Computed values

compound  space group  functional  bulk modulus K [GPa]
EuRh3C  Pm-3m  r²SCAN  192
D03 PrMg3  -  r²SCAN  40
K2OsNCl5  Pnma  r²SCAN  15
CuAlTeS  Cc  r²SCAN  69